First-principles data

monoclinic CuNbO3 (C2/m, #12)
functional: the RPA on a reaction (on r2SCAN's orbitals, with some energies from r2SCAN)
remark: from its rivals
mean voltage with Li down to 0.05 V by the RPA: 1.23 V